{"compound": "LaCl2F", "space_group": "C2/c, no. 15", "method": "DFT-r2SCAN", "effective mass of holes at 5° to the c-axis [m0]": 1.1, "hole effective mass at 5° from the a* axis [m0]": 8.5, "hole effective mass along [010] [m0]": 16}
{"compound": "HgMn(SeCN)4", "space_group": "I-4", "method": "DFT-r2SCAN", "hole eff. mass (ab plane) [m0]": 5.6, "hole effective mass along the c axis [m0]": 2.9}
{"compound": "Na3AgPu2Se6", "space_group": "C2/m", "method": "r2SCAN+rVV10", "hole effective mass along [010] [m0]": 1.0, "effective mass of holes in the a direction [m0]": 1.9, "hole effective mass perpendicular to the ab plane [m0]": 31}
{"compound": "Cs4Y3NpS8", "space_group": "R-3m, no. 166", "method": "r2SCAN+rVV10", "hole eff. mass (ab plane) [m0]": 1.5, "hole effective mass along the c axis [m0]": 29}
{"compound": "Ba6Rh2AsBr3", "space_group": "C2/m, no. 12", "method": "r2SCAN+rVV10", "hole effective mass at 4 degrees from the crystallographic a direction [m0]": 2.0, "hole effective mass along [010] [m0]": 2.4, "m* of holes at 4° from the normal to (001) [m0]": 21}
{"compound": "YVO3", "space_group": "C2/c, no. 15", "method": "r2SCAN+U", "hole effective mass at 16° from the a* axis [m0]": 11, "hole effective mass along [010] [m0]": 15, "effective mass of holes at 16° to the c-axis [m0]": 42}
{"compound": "Pb5Zr4TiO15", "space_group": "Cm", "method": "DFT-r2SCAN", "m* of holes at 9° from the normal to (001) [m0]": 0.64, "hole effective mass at 9 degrees from the crystallographic a direction [m0]": 1.4, "hole effective mass along [010] [m0]": 1.5}
{"compound": "Cs2BaPb2Se4", "space_group": "C2/m, no. 12", "method": "r2SCAN+rVV10", "hole effective mass along [010] [m0]": 0.74, "hole effective mass at 14 degrees from the crystallographic a direction [m0]": 1.1, "m* of holes at 14° from the normal to (001) [m0]": 3.7}
{"compound": "C9H9NO3", "space_group": "P-1, no. 2", "method": "r2SCAN+rVV10", "hole effective mass at 10° from [011] [m0]": 2.6, "hole effective mass at 10° from the a* axis [m0]": 6.2, "hole effective mass at 7° from [01−1] [m0]": 22}
{"compound": "PbHg2S2I2", "space_group": "P4/mbm, no. 127", "method": "r2SCAN+rVV10", "hole eff. mass (ab plane) [m0]": 3.4, "hole effective mass along the c axis [m0]": 0.82}
{"compound": "AgCd2PuO6", "space_group": "R3", "method": "DFT-r2SCAN", "hole eff. mass (ab plane) [m0]": 5.9, "hole effective mass along the c axis [m0]": 3.1}
{"compound": "Th(HSO4)2(SO4)", "space_group": "P-1, no. 2", "method": "DFT-r2SCAN", "hole effective mass at 2° from [1−11] [m0]": 8.9, "hole effective mass at 11° from [110] [m0]": 35}
{"compound": "CaAgP", "space_group": "P21/m", "method": "DFT-r2SCAN", "hole effective mass along [010] [m0]": 0.077, "hole effective mass at 4° from [10−1] [m0]": 0.43, "hole effective mass at 26° from the a* axis [m0]": 0.73}
{"compound": "PtInF6", "space_group": "C2/m, no. 12", "method": "r2SCAN+rVV10", "effective mass of holes at 13° to the c-axis [m0]": 3.9, "hole effective mass at 13° from the a* axis [m0]": 8.8}
{"compound": "KAlF4", "space_group": "P4/mbm, no. 127", "method": "DFT-r2SCAN", "hole eff. mass (ab plane) [m0]": 11, "hole effective mass along the c axis [m0]": 4.4}
{"compound": "erbium pyrogermanate (Er2Ge2O7)", "method": "DFT-r2SCAN", "hole eff. mass (ab plane) [m0]": 28, "hole effective mass along the c axis [m0]": 7.0}
{"compound": "SrCoF6", "space_group": "C2/m, no. 12", "method": "r2SCAN+U", "hole effective mass along [010] [m0]": 4.6, "hole effective mass at 24 degrees from the crystallographic a direction [m0]": 5.8, "m* of holes at 24° from the normal to (001) [m0]": 20}
{"compound": "La2SiCl2", "space_group": "P-3m1, no. 164", "method": "r2SCAN+rVV10", "hole eff. mass (ab plane) [m0]": 1.2, "hole effective mass along the c axis [m0]": 11}
{"compound": "C10H7N3O", "space_group": "P-1, no. 2", "method": "r2SCAN+rVV10", "hole effective mass at 8° from [01−1] [m0]": 3.5, "hole effective mass at 19° from [1−10] [m0]": 4.3, "hole effective mass at 10° from [110] [m0]": 20}
{"compound": "SrCaYBiO6", "space_group": "P-4n2, no. 118", "method": "DFT-r2SCAN", "hole eff. mass (ab plane) [m0]": 2.0, "hole effective mass along the c axis [m0]": 4.5}
{"compound": "C14H19IN2", "space_group": "P-1, no. 2", "method": "r2SCAN+rVV10", "effective mass of holes at 16° to the ac-plane normal [m0]": 15, "hole effective mass at 20 degrees from the crystallographic a direction [m0]": 25, "effective mass of holes at 21° to the c-axis [m0]": 34}
{"compound": "Rb2VCl4F", "space_group": "P4/mmm, no. 123", "method": "r2SCAN+U+rVV10", "hole eff. mass (ab plane) [m0]": 35, "hole effective mass along the c axis [m0]": 8.8}
{"compound": "C6H6CdN4O4", "space_group": "P-1, no. 2", "method": "r2SCAN+rVV10", "hole effective mass at 7° from [011] [m0]": 4.1, "hole effective mass at 19° from [01−1] [m0]": 7.2, "hole effective mass at 8° from the a* axis [m0]": 17}
{"compound": "pectolite (NaCa2Si3O8(OH))", "method": "DFT-r2SCAN", "hole effective mass at 20° from [111] [m0]": 18, "hole effective mass at 18° from [10−1] [m0]": 30}
{"compound": "Ga2NpF6", "space_group": "P-3m1, no. 164", "method": "r2SCAN+rVV10", "hole eff. mass (ab plane) [m0]": 0.77, "hole effective mass along the c axis [m0]": 5.0}
{"compound": "Tl2MnCrS4", "space_group": "Fddd, no. 70", "method": "r2SCAN+rVV10", "effective mass of holes in the a direction [m0]": 2.5, "hole effective mass along the c axis [m0]": 5.9, "hole effective mass along [010] [m0]": 11}
{"compound": "NaSn2(PO4)3", "space_group": "R-3c", "method": "DFT-r2SCAN", "hole eff. mass (ab plane) [m0]": 1.5, "hole effective mass along the c axis [m0]": 6.7}
{"compound": "KLi(NH2)2", "space_group": "Pnma, no. 62", "method": "r2SCAN+rVV10", "hole effective mass along [010] [m0]": 0.85, "hole effective mass along the c axis [m0]": 20}
{"compound": "Ba2Mg7F18", "space_group": "P-1, no. 2", "method": "DFT-r2SCAN", "hole effective mass at 9° from [110] [m0]": 18, "hole effective mass at 19° from [1−10] [m0]": 35}
{"compound": "AlHS", "space_group": "Pnnm, no. 58", "method": "r2SCAN+rVV10", "hole effective mass along [010] [m0]": 1.0, "effective mass of holes in the a direction [m0]": 1.6, "hole effective mass along the c axis [m0]": 1.9}
{"compound": "Bi2WO6", "space_group": "C2/m, no. 12", "method": "DFT-r2SCAN", "hole effective mass along [010] [m0]": 1.1, "m* of holes at 35° from the normal to (001) [m0]": 10, "hole effective mass at 35 degrees from the crystallographic a direction [m0]": 21}
{"compound": "Cs2NbCl4F2", "space_group": "C2/m, no. 12", "method": "r2SCAN+rVV10", "hole effective mass along [010] [m0]": 33, "effective mass of holes in the a direction [m0]": 46}